{"formula": "ammonia gallane", "sg": "Pmn21", "xc": "DFT-r2SCAN", "volume of the unit cell (16 atoms) [Å³]": 180.5}
{"formula": "Ni3Ga", "sg": "I4/mmm", "xc": "CHGNet 0.3.0 (machine-learned potential)", "volume of the unit cell [Å³]": 91.09, "number of atoms in the cell": 8}